{"formula": "tetragonal V2Mn3", "sg": "#139", "xc": "GGA-PBEsol", "heat of formation [eV atom⁻¹]": -0.20}
{"formula": "Sr2MnSbO6", "sg": "I4/m", "xc": "r2SCAN+U", "heat of formation [eV atom⁻¹]": -2.53}
{"formula": "Ti2N2Se", "sg": "P-3m1", "xc": "HSE06 hybrid DFT", "remark": "doubtful: it includes the strain energy of another functional's geometry", "heat of formation [eV atom⁻¹]": -1.45}
{"formula": "Sr3Cu2O6", "sg": "I4/mmm", "xc": "r2SCAN meta-GGA", "heat of formation [eV atom⁻¹]": -1.98}